## C12H9ClN2O4 (P-1, triclinic)
r2SCAN+rVV10 shifted to the HSE06 gap results
calculated energy difference ΔE (absorption onset minus band gap): 0.13 eV
direct-transition absorption onset at α = 10 × 10⁴ cm⁻¹: 2.99 eV
direct contribution to the absorption coefficient at 589 nm: 0.00 per μm
ideal PCE at 0.5 μm absorber thickness (direct transitions only): 17.6 %

## 4H-GeC
r²SCAN results
average volume per atom: 12 A^3/atom

## half-Heusler YNiSb, interstitial hydrogen, in the growth environment that most promotes this defect
r2SCAN with HSE06 band edges results
remark: further charges may be stable
energy of formation for net charge +1 with the electron chemical potential at the VBM: 1.23 eV
energy of formation for net charge -1 with the electron chemical potential at the VBM: 1.98 eV

## NiTiSnSe3 (P2_1/m, monoclinic)
r2SCAN+rVV10 results
450 nm reflectance: 41 %
550 nm reflectance: 41 %
633 nm reflectance: 40 %
650 nm reflectance: 40 %

## FeIrRhGe (F-43m)
PBEsol+DMFT results
largest screened d-shell local moment in the paramagnetic phase: 2.788 μB
largest instantaneous d-shell magnetic moment: 2.928 μB

## Na3Br2Cl (Cmcm)
TASK results
electron effective mass m*: 0.40 mₑ

## Sc8FeSn2 (Immm)
r²SCAN results
logarithmic derivative of the magnetic moment with respect to volume: 1.88
B: 68.1 GPa

## YNbN2 (P6_3/mmc, hexagonal), temperature: 300, mass of: N, mass: 28.0
Boltzmann equation in r2SCAN, with N's mass set to 28 results
remark: without scattering by electrons
r2SCAN Boltzmann-transport lattice thermal conductivity κ_lat at 300 K, averaged over x, y and z, with the mass of one element artificially changed: 37.10 W/m·K
lattice thermal conductivity along the most conductive direction at 300 K (BTE, r2SCAN, atomic mass of one element changed): 39.07 W/m·K
κ_lat along the lowest-conductivity axis (T = 300 K, BTE, r²SCAN, mass of one atomic species changed): 33.16 W/m·K
lattice thermal conductivity anisotropy κ_max/κ_min at 300 K with one element's mass changed (BTE, r2SCAN): 1.18
κ_lat (avg., isotopically pure, 300 K, r2SCAN-BTE, mass of one element modified): 37.13 W/m·K
BTE-calculated LTC along the a axis at 300 K using r2SCAN with one element assigned a different mass: 39.07 W/m·K

## LuSi contact on Si(111), with segregated Te
r2SCAN with HSE06 band edges results
remark: this method failed its lab check
n-type Schottky barrier: 0.49 eV
p-type Schottky barrier: 0.63 eV

## ZnSn0.875Si0.125As2 (I-42d), random alloy
r2SCAN+rVV10 results
average Sn–As bond length: 2.61 Å
average Si–As bond length: 2.40 Å

## PdTeI2 (P-1), electrons
HSE06 + spin-orbit coupling results
Seebeck coefficient α for a doping density of 1e+18/cm³ at 900 K: -151 μV K⁻¹
Seebeck coefficient α for a doping density of 1e+19/cm³ at 900 K: -305 μV K⁻¹
Seebeck coefficient α for a doping density of 1e+20/cm³ at 900 K: -243 μV K⁻¹
Seebeck coefficient α for a doping density of 1e+21/cm³ at 900 K: -103 μV K⁻¹

## Rb3BAs2 (C2/c, monoclinic), at 3 gigapascals
HSE06 results
calculated direct gap E_g,dir: 2.425 eV

## Sc3Pd2Ga9 (Immm)
r²SCAN results
average volume per atom: 17 A^3/atom

## CsTbZnSe3 (Cmcm, orthorhombic), terbium-site vacancy
r2SCAN+rVV10 with HSE06 band edges results
remark: further charges may be stable
non-4f unpaired-electron count for net charge +1: 0.00
non-4f unpaired-electron count for net charge -1: 0.00
non-4f unpaired-electron count for net charge -2: 1
non-4f unpaired-electron count for net charge -3: 0.00

## ZrNbCo2 (P2_1/m, monoclinic)
r²SCAN results
⟨V_Bader⟩(Zr): 14.1 Å3
⟨V_Bader⟩(Nb): 14.8 Å3
⟨V_Bader⟩(Co): 16.2 Å3

## Sc4GeS3 (P4/mmm), spin-orbit: if heavy
linear response in r2SCAN results
electron-phonon coupling constant λ: 0.53

## Y6CuBr10 (P-1, triclinic)
r2SCAN+rVV10 results
calculated bandgap energy: 0.0 eV

## BaAsS2 (P2_1/c, monoclinic)
r2SCAN+rVV10 results
m*_DOS (electrons): 1.4 mₑ
effective density of states at the conduction band edge at 300 K: 4e+19 per cm³
splitting between the lowest and second-lowest conduction bands: 0.00 eV
hole effective mass m_p*: 1.4 mₑ
hole DOS effective mass: 4.9 mₑ
300 K effective density of valence-band states N_V: 2.7e+20 per cm³

## Li4Pa3HfSe8 (R-3m, rhombohedral)
r²SCAN results
Pa 6d PDOS per atom integrated over occupied states: 2.6
Pa 5f PDOS per atom integrated over occupied states: 1.8
DOS-weighted average of E − E_F over occupied Pa 5f states: -1.00 eV
Hf 5d PDOS per atom integrated over occupied states: 2.8
Se 4p PDOS per atom integrated over occupied states: 4.6
DOS-weighted average of E − E_F over occupied Se 4p states: -4.04 eV

## ZnGa3Al2 (P-1, triclinic)
r²SCAN results
450 nm reflectance: 89 %
550 nm reflectance: 86 %
633 nm reflectance: 82 %
650 nm reflectance: 82 %

## LaAgPdAu (Pmmm)
TPSS results
E_form: -0.4 eV atom⁻¹

## rutile TiO2 (P42/mnm), Ti vacancy
HSE06 results
remark: sensitive to the host's soft mode
metastable charge-state transition level (-1/-2) referenced to the VBM: 1.24 eV
metastable charge-state transition level (-1/-2) under the CBM: 2.15 eV
metastable charge-state transition level (-2/-3) referenced to the VBM: 1.35 eV
metastable charge-state transition level (-2/-3) under the CBM: 2.03 eV
metastable charge-state transition level (-3/-4) referenced to the VBM: 0.32 eV
metastable charge-state transition level (-3/-4) under the CBM: 3.07 eV

## GeSb2Te4 (R3m, rhombohedral), substitutional nitrogen impurity at the tellurium site, site at 0 0 0.44, multiplicity 3, Wyckoff letter a
HSE06 results
charge-state transition level (0/-1) referenced to the VBM: 0.00 eV
charge-state transition level (0/-1) under the CBM: 0.40 eV

## C12H8BrCuN2 (P-1)
r2SCAN+rVV10 results
stiffness coefficient c11: 19.2 GPa
stiffness coefficient c12: 6.0 GPa
stiffness coefficient c13: 10.6 GPa
stiffness coefficient c22: 14.5 GPa
stiffness coefficient c23: 5.7 GPa
stiffness coefficient c33: 25.5 GPa

## La2CuCoO6 (P2_1/c, monoclinic)
r2SCAN+U shifted to the HSE06 gap results
long-wavelength refractive index: 2.84
high-frequency relative permittivity: 8.08
index of refraction at 589 nm: 4.33
long-wavelength birefringence: 0.107
birefringence value (Δn) at λ = 589 nm: 0.645
direct-transition absorption onset at α = 1 × 10⁴ cm⁻¹: 2.11 eV

## Sr2Rh5B2 (R-3m, rhombohedral)
r²SCAN results
density of electronic states at ε_F: 0.62 per eV per atom

## perovskite TlCrO3
r2SCAN+U results
ρ_calc: 9.11 g/cm^3
E_compound − E_competing phases: 50 meV atom⁻¹

## PdAsS (Pca21)
r²SCAN results
density of electronic states at ε_F: 0.53 per eV per atom

## In6N2P3As (P3m1, trigonal)
r²SCAN results
lowest Γ-point phonon frequency excluding acoustic modes (imaginary reported as negative): 29.75 cm-1

## Y2MgS4 (Pnma, orthorhombic)
r²SCAN results
electron effective mass along b: 0.34 mₑ
m_e*[100]: 1.3 mₑ
electron effective mass along c: 2.0 mₑ

## FeCuSn4 (I4/mcm, tetragonal)
r²SCAN results
density of electronic states at ε_F: 0.29 per eV per atom

## Ru6GaGe (P-6m2)
LAK results
average volume per atom: 14 A^3/atom